Computed values

Formula, Space group, Functional, Remark, Result
orthorhombic Al2AsP, Pmc21, MACE-MPA-0 (machine-learned potential), -, cell volume V 176.9 Å³; number of formula units Z 2; volume per atom 22.11 Å³
KNaSnF6, P312, PBEsol, -, cell volume V (9 atoms) 158.0 Å³
Sn4Se3Te, Cmmm, PET-OMat-S (machine-learned potential), -, cell volume V 464.7 Å³; number of formula units Z 2
hexagonal hafnium ruthenium germanide (HfRuGe), P-6m2, r2SCAN+SOC, -, cell volume V 49.50 Å³; number of atoms in the cell 3
TiNi5, C2/m, PBEsol, -, cell volume V 131.7 Å³; number of formula units Z 2
hexagonal diindium trioxide (In2O3), P63/mmc, r2SCAN, -, cell volume V (10 atoms) 134.2 Å³
orthorhombic TaIr intermetallic, Pmma, PBE, -, cell volume V 64.84 Å³; number of formula units Z 2
GeSnSSe, R3m, PBEsol, -, cell volume V (hexagonal axes) 273.4 Å³; number of atoms in the cell 12
rhombohedral Sr2ScSbO6, R-3, r2SCAN, -, "cell volume V (hexagonal axes, 30 atoms) 391.1 Å³"
trigonal KPdAu3C6N6, P312, PBEsol, -, cell volume V (Z = 1) 302.5 Å³
rocksalt cadmium monosulfide, -, r2SCAN, -, cell volume V (8 atoms) 162.7 Å³
rhombohedral hafnium zirconium nitride (Hf4ZrN5), R-3m, PET-OMat-S (machine-learned potential), -, "cell volume V (hexagonal axes, 30 atoms) 352.6 Å³"
monoclinic lanthanum bismuth selenide (LaBi3Se6), P21/m, r2SCAN+rVV10, -, cell volume V 584.8 Å³; number of formula units Z 2
tetragonal TiGeO4, I-4m2, r2SCAN, -, cell volume V (Z = 2) 132.4 Å³; volume per atom 11.03 Å³
Mg3ZnTi4O12, R3, r2SCAN, -, cell volume V (hexagonal axes) 615.0 Å³; number of atoms in the cell 60
tetragonal ZrNbRu2 intermetallic, P4/mmm, HSE06, -, cell volume V 64.93 Å³; number of formula units Z 1
hexagonal CsTa16C8P4S8, P-6m2, r2SCAN, -, cell volume V 650.1 Å³; number of atoms in the cell 37
pyrochlore tungstia, -, r2SCAN, -, cell volume V 1076 Å³; number of atoms in the cell 64; volume per atom 16.81 Å³
monoclinic CaMg3O2S2, C2, SevenNet-l3i5+D3(BJ) (machine-learned potential), -, cell volume V (Z = 2) 258.6 Å³
HfTiGe2Si2, F222, PBEsol, -, cell volume V 374.4 Å³; number of atoms in the cell 24
monoclinic Sc2Sb2S3Te3, P2/m, rev-vdW-DF2, -, cell volume V (10 atoms) 269.7 Å³; volume per atom 26.97 Å³
LaMoN3, R3c, r2SCAN, -, cell volume V (hexagonal axes) 393.9 Å³; number of atoms in the cell 30; volume per atom 13.13 Å³
rhombohedral MgCu2Be3 intermetallic, R3m, r2SCAN, -, cell volume V (hexagonal axes) 192.1 Å³; number of atoms in the cell 18
KCoGaF6, P312, PET-OMat-S (machine-learned potential), -, cell volume V (9 atoms) 143.0 Å³
orthorhombic hafnium titanium vanadium oxide (HfTiV2O8), Cmm2, AM05, -, cell volume V 253.5 Å³; number of formula units Z 2
hexagonal zirconium copper arsenide (Zr2CuAs2), P63/mmc, PET-OMat-S (machine-learned potential), -, cell volume V (Z = 2) 182.2 Å³
RhSiSb, C2/m, r2SCAN+rVV10, -, cell volume V (Z = 20) 1142 Å³
Hf2Si2PI, P4mm, SevenNet-0 (machine-learned potential), doubtful: it relaxed to a cell whose proportions differ from the given one's by over 8%, cell volume V (6 atoms) 123.9 Å³
orthorhombic Sc2Co2MnFeGe4, C222, PBEsol, not the ground state, cell volume V 292.7 Å³; number of formula units Z 2
CaAg3Ga2, P6/mmm, PET-OMat-S (machine-learned potential), -, cell volume V (Z = 1) 123.0 Å³; volume per atom 20.50 Å³
BaTeO3, P21/m, HSE06, -, cell volume V (10 atoms) 188.8 Å³; volume per atom 18.88 Å³
monoclinic PbSn2GeBr8, P2/m, r2SCAN+rVV10, -, cell volume V (Z = 1) 401.4 Å³